Task: estimate the HISS result for Lu2NiO4 (space group Fmmm, no. 69).
Answer: net magnetic moment μ 0.0 μB per atom

Q: What does r2SCAN give for NaNiMnTe3 (space group P2_1/m, no. 11)?
A: The absolute local spin moment on Ni including SOC is 0.82 μ_B, the absolute local spin moment on Mn including SOC is 3.94 μ_B, the absolute local spin moment on Te including SOC is 0.12 μ_B and the total spin magnetic moment with spin-orbit coupling is 2.60 μB per formula unit.

Q: What does r²SCAN + spin-orbit coupling give for LaNi3 (space group R-3m)?
A: The spin magnetization μ₀M is 0.06 T.

Q: What does r²SCAN+rVV10 give for Ca5Sb2Te2 (space group Cmce, no. 64) (at T = 600 K)?
A: The median mean free path of heat-carrying phonons is 8.1 nm, the median phonon group velocity (heat-carrying modes) is 2.2 km/s and the thermal-conductivity-weighted median phonon lifetime is 3.3 ps.

Task: estimate the r2SCAN result for Y3PtGa5 (space group P-62m).
Answer: average interband ε₂ between 800 and 2500 nm 22

Q: What does HSE06 give for RbC3O3 (dirubidium rhodizonate) (space group C2/m, no. 12)?
A: The high-frequency dielectric constant ε∞ is 3.46, the RI is 1.86, the birefringence is 0.543, the electronic zero-frequency reflectivity R(0) is 0.090 and the clamped-ion polarisability is 10.5 Å³ per formula unit.

When PbTiO3 (P4mm) is measured, the density is 7.9 g/cm³ (single crystal).
Q: What does HSE06 give for PbTiO3 (lead(II) titanate) (space group Cmc2_1, no. 36)?
A: The calculated minimum direct energy gap is 4.68 eV, the ρ_calc is 5.95 g/cm3 and the energy relative to competing phases is 84 meV per atom.

Task: estimate the r²SCAN+rVV10 result for Y8As3Te4Se (space group R-3m, no. 166).
Answer: free-carrier plasma energy without interband screening 3.37 eV, minimum principal-axis bare plasma energy ħω_p,min 2.56 eV, ħω of the lowest plasmon 16.32 eV, absorptance averaged over the solar spectrum in the opaque limit 58 %, visible light transmittance of a 10 nm film 62 % and width of the photon-energy range with hyperbolic dispersion 0.49 eV